Calculated properties

| Formula | Symmetry | Functional | Volume of the conventional unit cell [Å³] | Number of atoms in the cell |
|---|---|---|---|---|
| tetragonal Cu$_3$RhSr$_2$As$_4$ | P$\bar{4}$m2 | DFT-r2SCAN | 187.0 | 10 |